DFT results

Ba2AuSb in Fm-3m by HSE06+SOC => undoped Seebeck coefficient with scattering by density of states (600 K) -352 μV/K, undoped Seebeck coefficient with scattering by density of states (900 K) -213 μV/K
Ba4B11O20F in Cmc21 by r2SCAN => refractive indices for light polarised (along a) 1.634, refractive indices for light polarised (along b) 1.645, refractive indices for light polarised (along c) 1.631
CaRhAl$_{4}$Si$_{2}$ in P4/mmm, no. 123 by r2SCAN => absorption of a small sphere in water (400 to 700 nm) 11 μm²/μm³, absorption of a small sphere in water (700 to 1350 nm) 4.8 μm²/μm³
AgAu$_{8}$Zn$_{6}$ in R$\bar{3}$, no. 148 by r2SCAN => plasma frequency 5.36 eV, rms Fermi velocity 8.26 ×10⁵ m/s, resistivity times mean free path 15.5 ×10⁻¹⁶ Ω m², lowest plasma frequency 5.04 eV, highest plasma frequency 5.94 eV, resistivity times mean free path along best axis 13.4 ×10⁻¹⁶ Ω m²
HfSnS$_{2}$Se$_{2}$ in P$\bar{3}$m1, no. 164, -0.5% biaxial strain in the (0001) plane by rev-vdW-DF2 => lowest optical phonon at the zone centre (negative if imaginary) 24.57 cm⁻¹
Sr$_{2}$VMoO$_{6}$ in Fmm2, no. 42 by r²SCAN+U => hole mass (along b) 2.1 m_e, hole mass (along a) 5.3 m_e, hole mass (along c) 16 m_e
PbGe$_{4}$Si in P3m1, no. 156 by MGGAC => density of states within about 0.2 eV of the Fermi level 0.035 states/eV per atom
Mg$_{2}$NiO$_{3}$ in C2/m, no. 12, (131) surface plane, Mg$_{2}$NiO$_{3}$-terminated, with Mg$_{2}$NiO$_{3}$ beneath by r²SCAN+U => filled surface states above valence top 0.19 eV, empty surface states below conduction bottom 0.73 eV, tensile surface stress averaged over directions 3.5 N/m
IrSF in P3m1 by r²SCAN+rVV10 and r²SCAN => hole Frohlich coupling 0.850, hole polaron binding 36 meV, hole polaron mass 1.2 m_e, mean longitudinal polar phonon 42 meV
K3AlP2 in Ibam by PBEsol => formation energy -0.5 eV per atom
Dy$_{3}$(SeO$_{3}$)$_{4}$F in P6$_{3}$mc, no. 186 by r2SCAN => hole Frohlich coupling 4.90, hole polaron binding 275 meV, hole polaron mass 9.1 m_e, mean longitudinal polar phonon 52 meV
alpha-quartz silicon(IV) oxide, H$_{\mathrm{O}}$ by r²SCAN with HSE06 band edges => unpaired electrons (charge +1) 0.00, unpaired electrons (charge 0) 1, unpaired electrons (charge -1) 0.00
BiSnSbO$_{6}$ in P312, no. 149 by r2SCAN => density 7.34 g/cm³, energy above competing phases 30 meV/atom, cohesive energy 4.40 eV/atom
Mg$_{3}$Zn$_{3}$S$_{4}$Se$_{2}$ in Cm, no. 8, As$_{\mathrm{Se}}$ (next to 2 Mg and 2 Zn), 1 in 6 by HSE06 => calculated widest gap near the Fermi level 1.376 eV, calculated gap between filled and empty levels 1.363 eV, net spin moment of the cell 1 μB, largest spin moment on one atom 0.396 μB
MoCo$_{5}$RhGa in Pmmm, no. 47 by LDA => net magnetic moment 0.0 μB per atom
thiospinel manganese thiochromite by r2SCAN => isochoric specific heat at 298 K 0.536 J/(g K)
B$_{5}$P$_{2}$AsBi$_{2}$ in C2, no. 5, at 10 GPa by r2SCAN => lowest optical phonon at the zone centre (negative if imaginary) 126.1 cm⁻¹, mean electronic relative permittivity 11.57, long-wavelength refractive index (mean over directions) 3.402
InGa$_{3}$Sn$_{2}$ in Cmmm, no. 65 by r2SCAN => resistivity times mean free path along worst axis 7.46 ×10⁻¹⁶ Ω m²
Zr$_{2}$Au$_{2}$In in P4/mbm, no. 127, (110) surface plane, terminated by half a layer of Zr, with 2 In beneath by r2SCAN => work function 4.0 eV
InNbS$_{2}$ in P6$_{3}$/mmc, no. 194 by r2SCAN => nearest neighbours (Nb–S) 2.47 Å, nearest neighbours (In–S) 2.81 Å
RbKLi$_{2}$Cd$_{2}$Te$_{4}$ in C222, no. 21 by TASK => calculated band gap 2.9 eV
Li$_{2}$NpO$_{3}$ in Cmmm, no. 65 by r2SCAN => sizes of spin moments (with spin-orbit coupling, Np) 2.46 μB
MgNbRuAl in F-43m by PET-MAD-S 1.6 (machine-learned potential) => lowest optical phonon at the zone centre (negative if imaginary) 171.3 cm⁻¹
C$_{20}$H$_{12}$Cd$_{3}$N$_{2}$O$_{12}$ in P$\bar{1}$, no. 2 by r²SCAN+rVV10 => mean electron effective mass 3.70 electron masses
Zr$_{4}$Fe$_{2}$Pt$_{2}$SbAs$_{3}$ in C2, no. 5 by PET-MAD-S 1.6 (machine-learned potential) => volume 19 Å³ per atom
K$_{2}$Na$_{2}$ThO$_{4}$ in C2/m, no. 12 by r2SCAN => volume 19 Å³ per atom
hafnium chloronitride in R$\bar{3}$m, no. 166 by r²SCAN+rVV10 => exfoliation energy 15.8 meV/Å², exfoliation energy 29 meV/atom, layer ionisation energy 6.96 eV
yttrium oxytungstate in P2$_{1}$2$_{1}$2$_{1}$, no. 19, F$_{\mathrm{O}}$, site 4a at 0.08 0.84 0.03 by HSE06 => transition level above valence band (+1/0) 3.96 eV, transition level below conduction band (+1/0) 1.03 eV
ScGa–GaN(10$\bar{1}$0) interface by r2SCAN => interface energy 0.62 J/m²
Sc4BCl6 in Pbam by r2SCAN => mean phonon frequency (Sc) 224 cm-1, mean phonon frequency (B) 502 cm-1, mean phonon frequency (Cl) 182 cm-1
LiCuGa$_{2}$Se$_{2}$S$_{2}$ in C2, no. 5, +2.4% biaxial strain in the (010) plane, other dimensions held by PBEsol => lowest optical phonon at the zone centre (negative if imaginary) 73.36 cm⁻¹
argon in Fm$\bar{3}$m, no. 225, at 4.5 GPa by LDA => hole mass (harmonic mean over directions) 1.552 m_e